1. As4Hf3NiPd3 (space group Pm): r2SCAN meta-GGA unit cell volume 191.0 Å³, number of atoms in the cell 11
2. BaF6W (space group C2/m): r2SCAN+U unit cell volume (16 atoms) 249.8 Å³
3. MgO11Sb4 (space group C2): r2SCAN meta-GGA unit cell volume 731.5 Å³, number of formula units Z 4
4. HfSe6Te2Zr3 (space group P3m1): HSE06+D3(BJ) conventional cell volume 297.7 Å³, number of atoms in the cell 12, volume per atom 24.81 Å³
5. silver niobate (space group Pbcm): r2SCAN+D4 unit cell volume 485.2 Å³, number of atoms in the cell 40
6. BiMgPtO6 (space group P42nm): r2SCAN meta-GGA cell volume V 211.9 Å³, number of atoms in the cell 18
7. Cs3SeS4 (space group C2): r2SCAN+rVV10 unit cell volume 1058 Å³, number of formula units Z 4
8. Ca3N3V (space group Cmcm): optB88-vdW unit cell volume (Z = 4) 445.0 Å³, volume per atom 15.89 Å³
9. TiIrF5 (space group P-1): r2SCAN+U unit cell volume 543.5 Å³, number of formula units Z 6
10. Cd2GaNbO6 (space group P4/mmm): GGA-PBE unit-cell volume (Z = 1) 123.2 Å³, volume per atom 12.32 Å³
11. Ga5PtU (space group P4/mmm): r2SCAN meta-GGA unit cell volume (Z = 1) 126.4 Å³
12. Ga3La2Pd5 (space group Ibam): r2SCAN meta-GGA unit cell volume 775.2 Å³, number of atoms in the cell 40
13. As2CaMg2 (space group P-3m1): GGA-PBEsol cell volume V 114.7 Å³, number of formula units Z 1
14. kappa-Hf9NiW4: GGA-PBE unit-cell volume 555.2 Å³, number of formula units Z 2
15. indium(I) iodide (space group Cmcm): SCAN unit-cell volume (Z = 4) 304.1 Å³
16. C5Ti3W3 (space group Cm): PET-OMat-S (machine-learned potential) volume of the conventional unit cell (Z = 2) 245.1 Å³